Calculated properties

K₂AgU₃Se₈ (space group Cm) | r²SCAN+rVV10 | formation energy: -1.32 eV/atom
IrCd₂ (space group Fm-3m), in the unit cell of IrIn₂ | vdW-DF-C09 | density of states within about 0.2 eV of the Fermi level: 0.420 states/eV per atom | mean Fermi velocity: 6.161 10⁵ m/s
ordered Mg₀.₅Zn₀.₅F₂ (space group Pnc2), temp. 600 K | r²SCAN | cubic forces at classical thermal displacements percent of harmonic: 29 | four phonon percent of heat carrying phonons scattering: 12 | tunnelling percent of conductivity: 24
Pa-3 PtAs2(100) on P4mm PbTiO3(210) | r²SCAN+rVV10 | shortest distance across: 1.81 Å
Li4Cr3Sn2V3O16 (space group P1) | HSE06 | sizes of the largest moments within atomic spheres (Cr): 2.45 μB | sizes of the largest moments within atomic spheres (V): 1.47 μB
CaMn(PO4)2 (space group C2/m) | r²SCAN+U (remark: has imaginary modes) | most imaginary phonon frequency: -71 cm-1 | highest phonon frequency: 1203 cm-1
TiGeSi (131) surface (space group Cmcm) | r²SCAN | surface energy: 1.22 J/m2
Mg₇Ag₅In (space group Imm2) | r²SCAN | reflectance (450 nm): 82 % | reflectance (550 nm): 85 % | reflectance (633 nm): 83 % | reflectance (650 nm): 83 %
Li₄CoSiO₆ (space group C2) | r²SCAN+U | formation energy: -2.22 eV/atom
Hf₄CN (space group I4₁md) | r²SCAN | resistivity times mean free path along worst axis: 18.9 ×10⁻¹⁶ Ω m²
C14H10CuN2O8 (space group P-1) | r²SCAN+rVV10 | energy above hull: 193 meV/atom | cohesive energy: 5.27 eV/atom | density: 2.09 g/cm³
CsPHS3 (space group Cm) | r²SCAN+rVV10 | energy above hull: 0.0 meV/atom | cohesive energy: 3.38 eV/atom | density: 2.90 g/cm³